Calculated properties

Q: What does vdW-DF3-opt2 give for Cs2F (P-3m1)?
A: The cell volume is 138.3 Å³ and the number of formula units Z is 1.

Q: What does PBE give for BaCaZr2O6 (P4/mmm)?
A: The cell volume is 146.7 Å³, the number of formula units Z is 1 and the volume per atom is 14.67 Å³.

Q: What does PBEsol give for pyrite-type osmium disulfide (Pa-3)?
A: The cell volume (12 atoms) is 175.7 Å³ and the volume per atom is 14.64 Å³.

Q: What does CHGNet 0.3.0 (machine-learned potential) give for BaB6 (Pm-3m)?
A: The cell volume is 77.99 Å³, the number of atoms in the cell is 7 and the volume per atom is 11.14 Å³.

Q: What does r2SCAN give for TiWC2 (P-6m2)?
A: The cell volume (Z = 1) is 40.76 Å³.

Task: estimate the r2SCAN result for CaAlPO (Pmc2_1).
Answer: cell volume (8 atoms) 152.2 Å³ and volume per atom 19.02 Å³

Task: estimate the vdW-DF-cx result for SnIn2Se2Te2 (I-4m2).
Answer: cell volume (14 atoms) 412.5 Å³

Q: What does r2SCAN give for SrPd3CuAg intermetallic (P6_3/mmc)?
A: The cell volume is 224.1 Å³ and the number of atoms in the cell is 12.

Task: estimate the PET-MAD-S 1.6+D3(BJ) (machine-learned potential) result for Bi2Sb2Se3Te3 (Cm).
Answer: cell volume 618.4 Å³ and number of atoms in the cell 20

Task: estimate the r2SCAN result for ordered AlP0.5As0.5 (R-3m).
Answer: cell volume (hexagonal axes, 12 atoms) 205.7 Å³ and volume per atom 17.14 Å³

Q: What does r2SCAN give for CaAs2Se4 (C2/c)?
A: The cell volume is 783.4 Å³, the number of atoms in the cell is 28 and the volume per atom is 27.98 Å³.

Task: estimate the r²SCAN+rVV10 result for cesium tellurite (Cs2TeO3) (P321).
Answer: cell volume 307.7 Å³, number of formula units Z 2 and volume per atom 25.64 Å³

Q: What does r2SCAN give for Co4Pd intermetallic (R-3m)?
A: The cell volume (hexagonal axes, 15 atoms) is 176.3 Å³.

Task: estimate the PET-MAD-S 1.6 (machine-learned potential) result for Pd3AuZn4 (P4/mmm).
Answer: cell volume 115.2 Å³ and number of formula units Z 1

Q: What does HSE06 give for Nb2V2GeSi (P4mm)?
A: The cell volume is 88.86 Å³ and the number of formula units Z is 1.

Task: estimate the r2SCAN result for Hf2TcPt intermetallic (Fm-3m).
Answer: cell volume (Z = 4) 281.0 Å³ and volume per atom 17.56 Å³